{"compound": "CeBa₂O₄", "space_group": "I4/mmm, #139", "method": "r²SCAN shifted to the HSE06 gap", "long-wavelength index of refraction": 1.96, "ε∞": 3.85, "refractive index at a wavelength of 589 nm": 2.00, "zero-frequency electronic birefringence Δn(0)": 0.069, "birefringence Δn at 589 nm": 0.074, "Abbe number": 31}
{"compound": "BiSr₂RbO₅", "space_group": "P2₁/c, #14", "method": "r²SCAN+rVV10", "cell volume per atom [Å3/atom]": 18}
{"compound": "Bi₂AgSr₂", "space_group": "C2/m, #12", "method": "r²SCAN+rVV10", "optical dielectric constant (real part, 633 nm)": 5.2, "imaginary permittivity ε″ at 633 nm": 12}
{"compound": "SnCuTb₃S₇", "space_group": "P6₃, #173", "system": "Al_Sn", "method": "r²SCAN with HSE06 band edges", "remark": "further charges may be stable; 4f levels left out", "(0/1-) defect level above the top of the valence band [eV]": 0.43, "(0/1-) defect level below the bottom of the conduction band [eV]": 2.13}
{"compound": "Cr₂La₂SrO₇", "space_group": "I4/mmm, #139", "method": "r²SCAN+U", "convex hull distance ΔE_hull [meV atom⁻¹]": 18, "ρ_calc [g/cc]": 6.32}
{"compound": "wurtzite MgTe", "space_group": "P6₃mc, #186", "system": "electron carriers", "method": "HSE06 with spin–orbit coupling", "Seebeck coefficient α for a doping density of 1e+18/cm³ at 900 K [μV/K]": -449, "Seebeck coefficient α for a doping density of 1e+19/cm³ at 900 K [μV/K]": -263, "Seebeck coefficient α for a doping density of 1e+20/cm³ at 900 K [μV/K]": -161}
{"compound": "BaErReN4", "space_group": "P21/m", "method": "r²SCAN shifted to the HSE06 gap", "long-wavelength index of refraction": 2.36, "ε∞": 5.58, "refractive index at a wavelength of 589 nm": 2.48, "zero-frequency electronic birefringence Δn(0)": 0.133, "birefringence Δn at 589 nm": 0.149, "Abbe number": 16}
{"compound": "ScAgCaF₆", "space_group": "P4₂nm, #102", "system": "electron carriers", "method": "HSE06 with spin–orbit coupling", "Seebeck coefficient α for a doping density of 1e+18/cm³ at 300 K [μV/K]": -439, "Seebeck coefficient α for a doping density of 1e+19/cm³ at 300 K [μV/K]": -246, "Seebeck coefficient α for a doping density of 1e+20/cm³ at 300 K [μV/K]": -87}
{"compound": "Bi₂Ca₄O₉", "space_group": "P-3c1, #165", "method": "r²SCAN+rVV10", "largest principal value of the r2SCAN BTE lattice thermal conductivity tensor at 300 K [W m⁻¹ K⁻¹]": 6.45}
{"compound": "TiYSi", "space_group": "P4/nmm, #129", "system": "(101)-oriented surface, top layer Si, then Ti", "method": "r2SCAN meta-GGA", "work function φ [eV]": 4.5}
{"compound": "RbMgCl3", "space_group": "Pm-3m", "method": "HSE06 hybrid DFT", "computed smallest direct band-gap energy Eg,dir [eV]": 6.22, "computed E_gap with SO coupling [eV]": 5.81}
{"compound": "Ag(111) grown on NiAs(10-10)", "method": "r²SCAN+rVV10", "work per unit area to separate the interface into two free surfaces [J/m²]": 1.70, "closest atomic contact across the interface [Å]": 2.56, "contact potential difference V_CPD [eV]": -0.468}